Simulation summary

- HfIrPtNi [Pmmm, no. 47]: DFT-LDA magnetic moment 0.00 μ_B/atom
- Ti2FeZn2 [I4/mmm, no. 139]: r2SCAN meta-GGA magnetic moment 0.00 μ_B/atom
- TbNb6Sn6 [P6/mmm, no. 191]: r2SCAN meta-GGA (remark: 4f moments left out) magnetic moment 0.00 μ_B/atom
- K4W2OCl10 [I4/mmm, no. 139]: r2SCAN+U+rVV10 magnetic moment 0.00 μ_B/atom